Computed values

- NdCdAsO (space group P4/nmm): a model fitted to full electron-phonon transport (PBEsol, on bands fitted to HSE06's) peak thermoelectric power factor for electron doping 4.2 μW/(cm K²)